First-principles data

Crystal & Symmetry & System & Theory & Result \\
\hline
DyRhSn & P-62m, hexagonal & (11-21) facet & RPBE & C adsorption energy (RPBE) 2.59 eV \\
wurtzite cadmium sulfide & P6$_3$mc, hexagonal & +2% biaxial strain in the (10-10) plane & Stillinger-Weber (force field) & strain energy E$_s$ 8.022 meV per atom; average of the two in-plane principal stresses (tension taken as positive) 2.523 GPa \\
Hg in 1000 nm of Ga21In15N36, doped to 3e16 cm⁻³ & - & - & VASP (HSE06 on PBE+U geometries) & voltage under open-circuit conditions 1.46 V \\
KNaV$_2$Cl$_6$ & P312, trigonal & - & r²SCAN+U & density 2.53 g cm⁻³ \\
BaAu & Pm-3m, cubic & - & r²SCAN & smallest eigenvalue of the plasma frequency tensor 5.41 eV; flat-surface absorptance averaged over the solar spectrum 47 %; plasmonic FOM (−Re ε/Im ε) at 633 nm 0.29; reflectance (633 nm) 42 %; visible light transmittance of a film 10 nm thick 54 %; 633 nm reflectivity contrast between light polarizations 0 points \\
Cs$_3$CuNiO$_5$ & C2/m, monoclinic & - & r²SCAN & mean atomic volume 23.5 Å³ per atom \\
Li7SbO6 & R3 & - & r²SCAN & heat of formation -2.00 eV atom⁻¹ \\
Gd$_2$Au$_2$Cd & P4/mbm, tetragonal & - & r²SCAN & mean atomic volume 24.0 Å³ per atom \\